Simulation summary

Q: What does DFT-r2SCAN give for BaMgTl (P4/nmm)?
A: The ΔE<sub>hull</sub> is 0.0 meV atom⁻¹, the atomisation energy per atom is 2.35 eV per atom, the density of states at the Fermi energy is 0.65 per eV per atom, the bare Sommerfeld coefficient is 4.59 mJ/(mol K²), the D<sub>calc</sub> is 5.92 g cm⁻³ and the energy of formation including the spin-orbit interaction is -0.459 eV per atom.

Q: What does r²SCAN+rVV10 give for KPrSiS<sub>4</sub> (P2<sub>1</sub>)?
A: The isochoric heat capacity C<sub>V</sub> at T = 50 K is 46.9 J/(mol K), the isochoric heat capacity C<sub>V</sub> at T = 100 K is 94.5 J/(mol K), the isochoric heat capacity C<sub>V</sub> at T = 200 K is 137.2 J/(mol K), the isochoric heat capacity C<sub>V</sub> at T = 298 K is 154.0 J/(mol K), the isochoric heat capacity C<sub>V</sub> at T = 600 K is 168.7 J/(mol K) and the isochoric heat capacity C<sub>V</sub> at T = 1000 K is 172.2 J/(mol K).

Task: estimate the DFT-PBEsol result for Ca3MgO (Pm-3m).
Answer: lowest q = 0 optical phonon frequency ν<sub>opt</sub> (minus sign if imaginary) 153.5 cm⁻¹ and absolute entropy at 298.15 K 160.10 J/(mol K)

Task: estimate the DFT-r2SCAN result for Sc2Mn4Al3C3 (C2/c).
Answer: ΔE<sub>hull</sub> 11 meV atom⁻¹, atomisation energy per atom 4.95 eV per atom, density of states at the Fermi energy 0.37 per eV per atom, bare Sommerfeld coefficient 10.4 mJ/(mol K²) and D<sub>calc</sub> 4.72 g cm⁻³

Task: estimate the DFT-PBEsol result for BAl<sub>4</sub>As<sub>4</sub>Sb (Imm2).
Answer: lowest q = 0 optical phonon frequency ν<sub>opt</sub> (minus sign if imaginary) 47.86 cm⁻¹, α<sub>V</sub>/3 (300 K) 3.222 10⁻⁶/K, Grüneisen γ(300 K) 0.436, C<sub>p</sub>(300 K) 218.2 J/(mol K) and absolute entropy at 298.15 K 284.0 J/(mol K)

Q: What does PBEsol+DMFT give for Co<sub>2</sub>Cu<sub>4</sub>Al (C2/m) (-3% biaxial (001) strain at constant perpendicular cell length)?
A: The linear specific heat coefficient γ is 14.434 mJ/(mol K²).

Q: What does r²SCAN+DMFT at 600 K with a fixed double counting give for Cr3N2 (I4/mmm) (double counting: fixed, bands: r2scan, kelvin: 600)?
A: The relative DMFT spectral weight of the magnetic ions at the poorer gap edge (taken as 0 for no gap or a gap set by a wide band) is 0.00 % and the electronic heat capacity coefficient by DMFT is 43.5 mJ/(mol K²).

Task: estimate the DFT-r2SCAN result for SrCo<sub>2</sub>SbN (Cmcm).
Answer: ΔE<sub>hull</sub> 66 meV atom⁻¹, atomisation energy per atom 4.12 eV per atom, density of states at the Fermi energy 0.27 per eV per atom, bare Sommerfeld coefficient 3.15 mJ/(mol K²), D<sub>calc</sub> 6.72 g cm⁻³ and energy of formation including the spin-orbit interaction -0.405 eV per atom

Task: estimate the DFT-r2SCAN result for HfIrAl2 (Cmcm).
Answer: ΔE<sub>hull</sub> 73 meV atom⁻¹, atomisation energy per atom 6.01 eV per atom, density of states at the Fermi energy 0.40 per eV per atom, bare Sommerfeld coefficient 3.72 mJ/(mol K²), D<sub>calc</sub> 10.52 g cm⁻³ and energy of formation including the spin-orbit interaction -0.838 eV per atom

Q: What does DFT-r2SCAN give for Na<sub>3</sub>Ca<sub>3</sub>InP<sub>4</sub> (P6<sub>3</sub>mc)?
A: The vibrational contribution to the entropy at 50 K is 38 J/(mol K), the vibrational contribution to the entropy at 100 K is 122 J/(mol K), the vibrational contribution to the entropy at 200 K is 266 J/(mol K), the vibrational contribution to the entropy at 298 K is 365 J/(mol K), the vibrational contribution to the entropy at 600 K is 550 J/(mol K) and the vibrational contribution to the entropy at 1000 K is 689 J/(mol K).

Task: estimate the DFT-r2SCAN result for CaAg<sub>2</sub>O<sub>4</sub> (I4<sub>1</sub>/a).
Answer: vibrational contribution to the entropy at 50 K 8.4 J/(mol K), vibrational contribution to the entropy at 100 K 35.0 J/(mol K), vibrational contribution to the entropy at 200 K 93.8 J/(mol K), vibrational contribution to the entropy at 298 K 143.5 J/(mol K), vibrational contribution to the entropy at 600 K 250.6 J/(mol K) and vibrational contribution to the entropy at 1000 K 336.0 J/(mol K)

Task: estimate the DFT-r2SCAN result for Y<sub>6</sub>Cu<sub>5</sub>Zn (Cmmm).
Answer: ΔE<sub>hull</sub> 19 meV atom⁻¹, atomisation energy per atom 4.05 eV per atom, density of states at the Fermi energy 0.52 per eV per atom, bare Sommerfeld coefficient 14.8 mJ/(mol K²) and D<sub>calc</sub> 6.02 g cm⁻³

Task: estimate the DFT-r2SCAN result for VCrRhPt (I-4m2).
Answer: ΔE<sub>hull</sub> 37 meV atom⁻¹, atomisation energy per atom 5.24 eV per atom, density of states at the Fermi energy 0.77 per eV per atom, bare Sommerfeld coefficient 7.28 mJ/(mol K²), D<sub>calc</sub> 11.96 g cm⁻³ and energy of formation including the spin-orbit interaction -0.421 eV per atom

Q: What does DFT-r2SCAN give for Ba<sub>4</sub>MgSb<sub>3</sub>O<sub>12</sub> (Im-3m)?
A: The ΔE<sub>hull</sub> is 41 meV atom⁻¹, the atomisation energy per atom is 5.01 eV per atom, the density of states at the Fermi energy is 0.08 per eV per atom, the bare Sommerfeld coefficient is 3.6 mJ/(mol K²), the D<sub>calc</sub> is 6.65 g cm⁻³ and the energy of formation including the spin-orbit interaction is -2.420 eV per atom.

Q: What does PBEsol+DMFT give for MgVN<sub>2</sub> (R-3m)?
A: The linear specific heat coefficient γ is 10.304 mJ/(mol K²).

Task: estimate the PBEsol+DMFT result for V<sub>5</sub>Mn<sub>6</sub>Si (Cmmm).
Answer: linear specific heat coefficient γ 31.20 mJ/(mol K²)

Q: What does DFT-r2SCAN give for copper(III) oxide (Cu2O3) (Ia-3)?
A: The isochoric heat capacity C<sub>V</sub> at T = 50 K is 12.0 J/(mol K), the isochoric heat capacity C<sub>V</sub> at T = 100 K is 38.5 J/(mol K), the isochoric heat capacity C<sub>V</sub> at T = 200 K is 77.5 J/(mol K), the isochoric heat capacity C<sub>V</sub> at T = 298 K is 97.5 J/(mol K), the isochoric heat capacity C<sub>V</sub> at T = 600 K is 116.5 J/(mol K) and the isochoric heat capacity C<sub>V</sub> at T = 1000 K is 121.5 J/(mol K).

Task: estimate the DFT-r2SCAN result for TaMoC (P4/nmm).
Answer: ΔE<sub>hull</sub> 3 meV atom⁻¹, atomisation energy per atom 7.53 eV per atom, density of states at the Fermi energy 0.56 per eV per atom, bare Sommerfeld coefficient 3.96 mJ/(mol K²), D<sub>calc</sub> 12.44 g cm⁻³ and energy of formation including the spin-orbit interaction -0.460 eV per atom

Task: estimate the DFT-r2SCAN result for Zr<sub>2</sub>Mo<sub>4</sub>In<sub>3</sub>C<sub>3</sub> (C2/c).
Answer: ΔE<sub>hull</sub> 40 meV atom⁻¹, atomisation energy per atom 5.67 eV per atom, density of states at the Fermi energy 0.50 per eV per atom, bare Sommerfeld coefficient 14.0 mJ/(mol K²) and D<sub>calc</sub> 8.37 g cm⁻³

Q: What does r²SCAN+rVV10 give for U<sub>3</sub>Tl<sub>2</sub>Po<sub>6</sub> (C2/m)?
A: The ΔE<sub>hull</sub> is 26 meV atom⁻¹, the atomisation energy per atom is 3.99 eV per atom, the density of states at the Fermi energy is 0.49 per eV per atom, the bare Sommerfeld coefficient is 12.8 mJ/(mol K²), the D<sub>calc</sub> is 9.08 g cm⁻³ and the energy of formation including the spin-orbit interaction is -0.483 eV per atom.

Task: estimate the DFT-r2SCAN result for La2Ir4Sn3Sb (P-4m2).
Answer: ΔE<sub>hull</sub> 8 meV atom⁻¹, atomisation energy per atom 5.57 eV per atom, density of states at the Fermi energy 0.38 per eV per atom, bare Sommerfeld coefficient 9.0 mJ/(mol K²), D<sub>calc</sub> 11.54 g cm⁻³ and energy of formation including the spin-orbit interaction -0.683 eV per atom

Task: estimate the PBEsol+DMFT result for C14 TaCo2 (P63/mmc) (+4.5% uniaxial strain along [11-20]).
Answer: linear specific heat coefficient γ 14.292 mJ/(mol K²)

Task: estimate the DFT-r2SCAN result for FePd2Pt9 (P4/mmm).
Answer: ΔE<sub>hull</sub> 1 meV atom⁻¹, atomisation energy per atom 5.47 eV per atom, density of states at the Fermi energy 1.13 per eV per atom, bare Sommerfeld coefficient 31.9 mJ/(mol K²), D<sub>calc</sub> 18.67 g cm⁻³ and energy of formation including the spin-orbit interaction -0.126 eV per atom

Task: estimate the DFT-PBEsol result for CsCl-type ScIr.
Answer: α<sub>V</sub>/3 (300 K) 7.377 10⁻⁶/K, Grüneisen γ(300 K) 1.720, C<sub>p</sub>(300 K) 46.92 J/(mol K) and absolute entropy at 298.15 K 63.98 J/(mol K)